DFT results

Calculations on Sr3La4O3 in I4/mmm with r²SCAN+rVV10 yield a unit cell volume of 494.6 Å³, a number of formula units Z of 2 and a volume per atom of 24.73 Å³.

Calculations on LiInAlBr5 in C2/c with r²SCAN+rVV10 yield a unit cell volume (Z = 4) of 975.7 Å³ and a volume per atom of 30.49 Å³.

Calculations on TaCoCuAl in Pmm2 with GGA-PBEsol yield a unit cell volume of 53.61 Å³ and a number of atoms in the cell of 4.

With r²SCAN+rVV10, we obtain for Li8Ge2TeSe7 in P2_1/m a unit cell volume of 796.0 Å³, a number of formula units Z of 2 and a volume per atom of 22.11 Å³.

With PET-OMat-S (machine-learned potential), we obtain for GeSi5C6 in P3m1 a unit cell volume (12 atoms) of 129.1 Å³ and a volume per atom of 10.76 Å³.

Calculations on I2Br in C2 with MACE-MPA-0+D3(BJ) (machine-learned potential) yield a unit cell volume of 494.0 Å³ and a number of atoms in the cell of 12.

With GGA-PBE, we obtain for MgAl in Pmma a unit cell volume of 77.12 Å³, a number of atoms in the cell of 4 and a volume per atom of 19.28 Å³.

With r²SCAN, we obtain for Sr3Mg11 in Immm a unit cell volume of 820.7 Å³, a number of atoms in the cell of 28 and a volume per atom of 29.31 Å³.

Calculations on Rb2CdF6 in Fm-3m with r²SCAN yield a unit cell volume of 631.9 Å³, a number of formula units Z of 4 and a volume per atom of 17.55 Å³.

Calculations on In(OH)3 in R-3 with r²SCAN yield a unit cell volume (hexagonal axes) of 760.2 Å³ and a number of atoms in the cell of 84.

Calculations on Cd4ZnS4Te in Imm2 with r²SCAN yield a unit cell volume of 516.9 Å³, a number of formula units Z of 2 and a volume per atom of 25.85 Å³.

Calculations on Ti3Fe2Co2Sn in R-3m with GGA-PBEsol yield a unit cell volume (hexagonal axes, Z = 3) of 312.5 Å³ and a volume per atom of 13.02 Å³.

With GGA-PBEsol, we obtain for Cd2Ta2O7 in Fd-3m a unit cell volume of 1123 Å³ and a number of formula units Z of 8.

Calculations on InGaB2As4 in P1 with r²SCAN yield a unit cell volume of 460.0 Å³, a number of formula units Z of 3 and a volume per atom of 19.17 Å³.

Calculations on GaAlP2 in P2/m with SCAN yield a unit cell volume (8 atoms) of 166.3 Å³.

Calculations on PbBi in Pm-3m with PET-MAD-S 1.6 (machine-learned potential) yield a unit cell volume (2 atoms) of 63.15 Å³.